Calculated properties

[r²SCAN+U] monoclinic Na2VF5 [C2/c]: largest spin moment within a sphere = 1.52 μB, mean spin splitting in the top 1 eV of filled states = 0.007 eV, mean spin splitting in the bottom 1 eV of empty states = 0.008 eV, best other order less best altermagnet = 0.0 meV per magnetic atom
[DFT (r2SCAN)] tetragonal Ti4CoSn [P4/mcc]: largest spin moment within a sphere = 0.38 μB, mean spin splitting in the top 1 eV of filled states = 0.047 eV, mean spin splitting in the bottom 1 eV of empty states = 0.041 eV, best other order less best altermagnet = 0.2 meV per magnetic atom